DFT results

With r2SCAN+U, we obtain for CmVO4 (P21/c) a conventional cell volume (24 atoms) of 316.8 Å³ and a volume per atom of 13.20 Å³.
With MACE-MPA-0 (machine-learned potential), we obtain for Co2Al (Fd-3m) a volume of the unit cell of 288.4 Å³ and a number of atoms in the cell of 24.
With r2SCAN+rVV10, we obtain for La3GdO (Pm-3m) a cell volume (5 atoms) of 138.4 Å³.
Calculations on Mo2LaSi2C (P4/mmm) with r2SCAN yield a unit cell volume (Z = 1) of 98.34 Å³.
With PBEsol, we obtain for Sc3Y2SiTe5 (C2/m) a conventional cell volume (Z = 2) of 603.0 Å³.
Calculations on AuCuCa3 (C2/m) with r2SCAN yield a volume of the unit cell of 548.6 Å³ and a number of formula units Z of 4.
Calculations on BiAuF4 (Cmmm) with LDA (remark: doubtful: it relaxed to a cell whose proportions differ from the given one's by over 8%) yield a unit cell volume (Z = 2) of 209.8 Å³.
With SevenNet-l3i5 (machine-learned potential), we obtain for ZrAl2BaO6 (P4/mmm) a unit-cell volume (Z = 1) of 107.7 Å³.